Simulation summary

Formula, Space group, Theory, Result
NaLiCdO2, P3m1, r²SCAN, conventional cell volume 61.78 Å³; number of atoms in the cell 5; volume per atom 12.36 Å³
GeSi4, R3m, HSE06+D3, conventional cell volume (hexagonal axes) 600.6 Å³; number of formula units Z 6
ScPO4 (scandium phosphate), I-4, LDA, conventional cell volume (Z = 2) 254.2 Å³
CaLa2Cd3, P4/mmm, BEEF-vdW, conventional cell volume 184.6 Å³; number of formula units Z 1
Ge7STe6, R-3m, r²SCAN, "conventional cell volume (hexagonal axes, 42 atoms) 1073 Å³"
Ba5In4Te4S7, Imm2, GGA-PBEsol, conventional cell volume 1230 Å³; number of formula units Z 2; volume per atom 30.76 Å³
CsAlSi7P2, P21/m, HSE06, conventional cell volume 486.4 Å³; number of atoms in the cell 22; volume per atom 22.11 Å³
CsPdTe, C2/m, r²SCAN, conventional cell volume 441.9 Å³; number of atoms in the cell 12
Fe4O5, Cmcm, PBE+U, conventional cell volume (36 atoms) 374.4 Å³; volume per atom 10.40 Å³
Zr2GeSb3, P-4m2, r²SCAN, conventional cell volume 136.2 Å³; number of atoms in the cell 6; volume per atom 22.70 Å³
Sc2ZrAu4Zn2, Amm2, r²SCAN, conventional cell volume 331.2 Å³; number of atoms in the cell 18
PdGa2, Fm-3m, r²SCAN-L, conventional cell volume (12 atoms) 211.9 Å³
YRhAu2, P4/mmm, TM, conventional cell volume (4 atoms) 71.15 Å³; volume per atom 17.79 Å³
C14H20ClIrN2S, P-1, r²SCAN+rVV10, conventional cell volume 708.2 Å³; number of atoms in the cell 78; volume per atom 9.080 Å³
wurtzite magnesium telluride, -, r²SCAN+rVV10, conventional cell volume (4 atoms) 133.5 Å³; volume per atom 33.39 Å³
TiMoN, P3m1, r²SCAN, conventional cell volume 36.44 Å³; number of atoms in the cell 3
Zn2SnAs2I2, P-4m2, r²SCAN+rVV10, conventional cell volume (Z = 1) 207.5 Å³
Ni2SnRuO6, C2, r²SCAN+U+rVV10, conventional cell volume 226.2 Å³; number of formula units Z 2
Ca4Fe4P4C3N, I4mm, r²SCAN+rVV10, conventional cell volume 453.4 Å³; number of formula units Z 2; volume per atom 14.17 Å³
AlTaO4, C2/m, r²SCAN, conventional cell volume (Z = 4) 282.6 Å³
Y2PdAg, P4/mmm, MACE-MPA-0 (machine-learned potential), conventional cell volume (Z = 1) 92.54 Å³; volume per atom 23.14 Å³
Mn2Fe2Pd3, Imm2, PET-OMat-S (machine-learned potential), conventional cell volume 189.5 Å³; number of formula units Z 2
ordered AlSi0.5Ge0.5O3, P31m, rSCAN, conventional cell volume (10 atoms) 112.6 Å³; volume per atom 11.26 Å³
Rh (rhodium), Fm-3m, PET-OMAD-S (machine-learned potential), conventional cell volume 53.91 Å³; number of atoms in the cell 4